Calculated properties

- Al4 Mo31 Rh5 (space group #123): r2SCAN unit-cell volume 607.6 Å³, number of formula units Z 1
- B2 TiOs (space group #221): PET-OMat-S (machine-learned potential) conventional cell volume (Z = 1) 29.67 Å³